K2ScCl5 (No. 62) by r²SCAN+rVV10 => E_f -2.4 eV atom⁻¹
W12Mo13N36 (No. 143), no spin by r2SCAN => E_f -0.5 eV atom⁻¹
CaAg5Mg (No. 119) by LDA => E_f -0.2 eV atom⁻¹
HfMnSn2 (Pnnm) by r2SCAN => E_f -0.2 eV atom⁻¹
Ti3W2Si2C7 (No. 160) by r2SCAN => E_f -0.1 eV atom⁻¹
Sb3AsTe3 (No. 6) by rev-vdW-DF2 => E_f -0.1 eV atom⁻¹
GeZnSi2O6 (P3m1) by r2SCAN => E_f -1.7 eV atom⁻¹
In2Ga3P4Sb (R3m) by r2SCAN => E_f -0.3 eV atom⁻¹
Cd3Hg2ZnTe6 (No. 8) by r²SCAN-L (remark: doubtful: it includes the strain energy of another functional's geometry) => E_f -0.4 eV atom⁻¹
Tm4NiIn (No. 216) by r2SCAN => E_f -0.4 eV atom⁻¹
Mo2MnB2 (P4/mbm) by r²SCAN+rVV10 => E_f -0.5 eV atom⁻¹
LuAg2 (No. 139) by OFR2 => E_f -0.3 eV atom⁻¹
LiNi9O10 (No. 2) by r2SCAN => E_f -1.2 eV atom⁻¹
fergusonite yttrium orthoniobate by SCAN+rVV10 => E_f -3.6 eV atom⁻¹
beta-gallium sesquioxide, no spin by r2SCAN => E_f -2.1 eV atom⁻¹ [experiment: Ga2O3 (C2/m): formation enthalpy = -261 kcal/mol (298 K)]
Ba4Cu3Ga (No. 25) by r2SCAN => E_f -0.1 eV atom⁻¹